Task: estimate the r²SCAN+rVV10 result for Cs3BiO4 (Pnma).
Answer: calculated density 5.40 g/cm^3, energy relative to competing phases 20 meV per atom and E_coh per atom 3.48 eV per atom

Task: estimate the r2SCAN result for LaSbS (P4/nmm).
Answer: calculated density 6.08 g/cm^3, energy relative to competing phases -82 meV per atom, E_coh per atom 4.97 eV per atom and density of states at the Fermi level 0.09 per eV per atom

Q: What does r²SCAN+rVV10 give for AlInPoTe4 (I-4, No. 82)?
A: The calculated density is 6.03 g/cm^3, the energy relative to competing phases is -26 meV per atom and the E_coh per atom is 3.06 eV per atom.

Task: estimate the PBEsol result for CsCl-type MoTa.
Answer: calculated density 14.07 g/cm^3, mean distance to the closest neighbouring atom 2.769 Å, average distance between Mo and its 8 nearest neighbours 2.769 Å and average distance between Ta and its 8 nearest neighbours 2.769 Å

Task: estimate the r²SCAN+U result for Lu3Cr2F15 (R-3m).
Answer: calculated density 4.47 g/cm^3 and energy relative to competing phases 46 meV per atom

Task: estimate the r2SCAN result for TlLuLi (P63/mmc, No. 194).
Answer: calculated density 9.57 g/cm^3, energy relative to competing phases -6 meV per atom, E_coh per atom 2.99 eV per atom and density of states at the Fermi level 0.33 per eV per atom

Q: What does r2SCAN give for Pt2KAs2 (P21/m, No. 11)?
A: The calculated density is 9.46 g/cm^3, the E_coh per atom is 4.06 eV per atom and the density of states at the Fermi level is 0.35 per eV per atom.

Q: What does r²SCAN+rVV10 give for As2Se2S (P21/m, No. 11)?
A: The calculated density is 4.80 g/cm^3 and the energy relative to competing phases is 34 meV per atom.

Q: What does r2SCAN give for Ti3Nd2O9 (P-3c1, No. 165)?
A: The calculated density is 5.60 g/cm^3.

Task: estimate the r2SCAN result for Hg2BaSb2 (Pnma, No. 62).
Answer: calculated density 8.18 g/cm^3, energy relative to competing phases 16 meV per atom, E_coh per atom 2.14 eV per atom and density of states at the Fermi level 0.054 per eV per atom

Q: What does PBE give for Cu6Lu4S9 (C2/m, No. 12)?
A: The calculated density is 6.29 g/cm^3, the energy relative to competing phases is 21 meV per atom and the E_coh per atom is 4.58 eV per atom.

Q: What does PBEsol give for CaHf3S6 (C2/m)?
A: The calculated density is 5.86 g/cm^3 and the density of states at the Fermi level is 0.32 per eV per atom.

Q: What does PBEsol give for ScYSe2 (P-3m1, No. 164)?
A: The calculated density is 5.60 g/cm^3 and the density of states at the Fermi level is 0.68 per eV per atom.

Q: What does r²SCAN+rVV10 give for HfTl2Se3 (P21/m, No. 11)?
A: The calculated density is 8.22 g/cm^3, the energy relative to competing phases is -10 meV per atom and the E_coh per atom is 4.28 eV per atom.

Task: estimate the r2SCAN result for TiAcSi3 (P63/mmc, No. 194).
Answer: calculated density 5.86 g/cm^3, energy relative to competing phases 43 meV per atom, E_coh per atom 5.08 eV per atom and density of states at the Fermi level 0.30 per eV per atom

Task: estimate the r²SCAN+U result for PdFeLiF6 (P312, No. 149).
Answer: calculated density 4.38 g/cm^3 and energy relative to competing phases 57 meV per atom

Q: What does r2SCAN give for Sr3PCl3 (Pm-3m)?
A: The calculated density is 3.04 g/cm^3, the energy relative to competing phases is -12 meV per atom and the E_coh per atom is 4.16 eV per atom.

Task: estimate the r²SCAN+rVV10 result for UNBr (I4/mmm).
Answer: calculated density 7.79 g/cm^3, energy relative to competing phases 29 meV per atom, E_coh per atom 5.90 eV per atom and density of states at the Fermi level 0.46 per eV per atom

Q: What does r2SCAN give for Ni3Fe2Th (P6/mmm, No. 191)?
A: The calculated density is 9.92 g/cm^3, the energy relative to competing phases is 90 meV per atom, the E_coh per atom is 5.03 eV per atom and the density of states at the Fermi level is 0.71 per eV per atom.

Task: estimate the r2SCAN result for KNO6S (P3, No. 143).
Answer: calculated density 2.50 g/cm^3, energy relative to competing phases 146 meV per atom and E_coh per atom 3.84 eV per atom

Task: estimate the r²SCAN+rVV10 result for Mg2TlBr6 (P-1, No. 2).
Answer: calculated density 4.67 g/cm^3 and E_coh per atom 2.97 eV per atom

Q: What does r2SCAN give for Mg4Ge2MoO11 (C2) (no spin)?
A: The calculated density is 2.96 g/cm^3 and the E_coh per atom is 5.22 eV per atom.

Q: What does r2SCAN give for MnCo4Ga2Al (P4/mmm)?
A: The calculated density is 8.19 g/cm^3, the energy relative to competing phases is 9 meV per atom, the E_coh per atom is 4.21 eV per atom and the density of states at the Fermi level is 0.40 per eV per atom.

Q: What does r2SCAN give for AlSr2SbO6 (I4/mmm, No. 139)?
A: The calculated density is 5.92 g/cm^3, the energy relative to competing phases is 16 meV per atom and the E_coh per atom is 5.45 eV per atom.